Task: estimate the TPSS result for rock-salt ScN (space group Fm-3m) (-0.75% biaxial strain in the (110) plane).
Answer: calculated band-gap energy 0.0 eV
Experimentally, unstrained ScN (Fm-3m) has a band gap of 0.9 eV.

Q: What does r²SCAN+rVV10 give for Sr6Br5Cl7 (space group Amm2)?
A: The density of states effective mass for electrons is 0.43 mₑ, the effective density of states in the conduction band at 300 K is 7e+18 cm⁻³, the energy separation to the next conduction band is 0.40 eV, the effective mass of holes is 3.9 mₑ, the density of states effective mass of holes is 3.1 mₑ and the valence-band effective DOS at 300 K is 1.4e+20 cm⁻³.

Task: estimate the r²SCAN+rVV10 result for TlReO4 (space group I4_1/a).
Answer: heat of formation -1.7 eV per atom

Q: What does RPA@r²SCAN give for YGe (space group F-43m)?
A: The heat of formation is 0.2 eV per atom.

Q: What does PET-MAD-S 1.6 (machine-learned potential) give for the (010) surface of YSc2Hf3N6 (space group C2/m) (14.4 Å film)?
A: The surface energy γ is 3.1 J m-2.

Task: estimate the r2SCAN meta-GGA result for ZnAlAsS (space group R3m).
Answer: phonon contribution to the Helmholtz free energy (T = 50 K) 42 meV per atom, phonon contribution to the Helmholtz free energy (T = 100 K) 39 meV per atom, phonon contribution to the Helmholtz free energy (T = 200 K) 23 meV per atom, phonon contribution to the Helmholtz free energy (T = 298 K) -1 meV per atom, phonon contribution to the Helmholtz free energy (T = 600 K) -118 meV per atom and phonon contribution to the Helmholtz free energy (T = 1000 K) -331 meV per atom

Task: estimate the r2SCAN meta-GGA result for AgSbSO2F6 (space group P2_1/c).
Answer: ⟨q_Bader⟩(Ag) 0.88 e, ⟨q_Bader⟩(Sb) 3.39 e, ⟨q_Bader⟩(S) 2.51 e, ⟨q_Bader⟩(O) -1.24 e and ⟨q_Bader⟩(F) -0.72 e

Q: What does r²SCAN+rVV10 give for CZTSe(100) on a zinc chromite (100) substrate?
A: The minimum interfacial distance is 1.97 Å and the interface dipole is -0.99 eV.

Q: What does r²SCAN + spin-orbit coupling give for K3BiZn2O6 (space group C2/m)?
A: The r2SCAN band gap with spin-orbit coupling is 1.84 eV.

Q: What does PET-OMat-S (machine-learned potential) give for ZrFeCoSi (space group P4_222)?
A: The C11 is 189.6 GPa, the C12 is 195.8 GPa, the C13 is 134.2 GPa, the C33 is 208.7 GPa and the C44 is 64.95 GPa.

Task: estimate the r2SCAN meta-GGA result for Ca2Ir2Si2C (space group C2/m).
Answer: elastic constant C46 0.2 GPa

Task: estimate the r²SCAN+rVV10 with HSE06 band edges result for As on Te's site in CaTe2 (space group Pa-3).
Answer: (+/3+) thermodynamic transition level above the valence band edge 0.08 eV, (+/3+) thermodynamic transition level below the conduction band edge 2.51 eV, (0/+) thermodynamic transition level above the valence band edge 0.89 eV, (0/+) thermodynamic transition level below the conduction band edge 1.70 eV, (−/0) thermodynamic transition level above the valence band edge 1.02 eV and (−/0) thermodynamic transition level below the conduction band edge 1.57 eV

Task: estimate the r2SCAN meta-GGA result for La2CoPd3As4 (space group P-4m2) (remark: metallic, and in good metals electrons carry most of the heat).
Answer: B/G 2.71, longitudinal sound velocity 4.52 km s⁻¹, shear wave velocity 2.25 km s⁻¹, average elastic wave velocity vm 2.52 km s⁻¹, θ_Debye 280 K and κph,min 0.70 W m⁻¹ K⁻¹

Task: estimate the r2SCAN meta-GGA result for AuZn (space group P2_13).
Answer: zz component of the Zn electric-field-gradient tensor in its principal axis system -2.55 ×10²¹ V/m², Zn quadrupolar asymmetry parameter ηQ 0.00, Zn quadrupolar coupling constant CQ (absolute value) 7.52 MHz and highest-frequency Zn NQR line 2.26 MHz

Task: estimate the r²SCAN+rVV10 shifted to the HSE06 gap result for Ge4Te9 (space group Pca2_1).
Answer: static refractive index n(0) 3.22, electronic contribution to the dielectric constant 10.4, refractive index n (λ = 589 nm) 3.98, zero-frequency electronic birefringence Δn(0) 0.348, birefringence at 589 nm 0.745 and direct absorption onset at α = 1 μm⁻¹ 1.35 eV

Task: estimate the r²SCAN + spin-orbit coupling result for p-type conduction in LiBeAs (space group P4/nmm).
Answer: Seebeck coefficient (1e+18 cm⁻³ doping, 300 K) 497 μV K⁻¹, Seebeck coefficient (1e+19 cm⁻³ doping, 300 K) 314 μV K⁻¹, Seebeck coefficient (1e+20 cm⁻³ doping, 300 K) 155 μV K⁻¹ and Seebeck coefficient (1e+21 cm⁻³ doping, 300 K) 38 μV K⁻¹

Q: What does r²SCAN + spin-orbit coupling give for holes in AgPt2S4 (space group P2/m) (remark: The undoped crystal's own electrons and holes change the coefficient by 10 μV/K or more up to 10¹⁸ per cm³ at 600 K and up to 10¹⁹ at 900 K, and the second set's often at heavier doping and lower temperature too. Those values, of which some even have their sign reversed, hang on the gap, and on giving electrons and holes the same relaxation time. r2SCAN usually makes a gap too narrow. HSE06 gives these bands a gap of 1.12 eV)?
A: The highest power factor normalised by the relaxation time at 300 K is 5.0 ×10¹⁰ W/(m K² s), the highest power factor normalised by the relaxation time at 600 K is 12 ×10¹⁰ W/(m K² s) and the highest power factor normalised by the relaxation time at 900 K is 17 ×10¹⁰ W/(m K² s).

Task: estimate the r2SCAN meta-GGA result for LaPd2Pt (space group P4/mmm).
Answer: perceptual lightness L* 76, CIE 1976 a* coordinate 0.00, colour coordinate b* 1 and colour coordinate C* (CIELAB) 1

Q: What does HSE06 + spin-orbit coupling give for p-type conduction in BiTeO4 (space group C2)?
A: The Seebeck coefficient (1e+18 cm⁻³ doping, 900 K) is 759 μV K⁻¹, the Seebeck coefficient (1e+19 cm⁻³ doping, 900 K) is 560 μV K⁻¹, the Seebeck coefficient (1e+20 cm⁻³ doping, 900 K) is 363 μV K⁻¹ and the Seebeck coefficient (1e+21 cm⁻³ doping, 900 K) is 170 μV K⁻¹.

Q: What does MGGAC give for ilmenite NiTiO3 (space group R-3) (remark: not the ground state)?
A: The largest local spin magnetic moment μ_spin is 1.681 μ_B.
In the lab, NiTiO3 (R-3) shows an ordered moment of 2.3 μB (for Ni, neutron diffraction).

Task: estimate the HSE06 hybrid DFT result for Hf2N (space group I4_1/amd) (lattice fixed to that of Ti2N).
Answer: calculated band-gap energy 0.0 eV

Task: estimate the r2SCAN meta-GGA result for a neutral In vacancy (site 2 of 8) in In8N5P3 (space group Pm) (32-atom cell) (remark: doubtful: a label or description may not fit the structure that was computed).
Answer: electronic DOS in a window of about ±0.4 eV centered on the Fermi energy 0.136 states/eV per atom

Task: estimate the r²SCAN+U and HSE06 result for NiMnTeO6 (space group P4_2nm).
Answer: strongest infrared line wavenumber 494 cm^-1, infrared intensity IIR of the strongest IR-active phonon 2602 km/mol, total IR intensity 8671 km/mol and highest polar LO phonon frequency 774 cm^-1

Q: What does HSE12s give for the (10-10) face of VIr3 (space group P6_3/mmc) (9.4 Å thick)?
A: The calculated band-gap energy is 0.0 eV.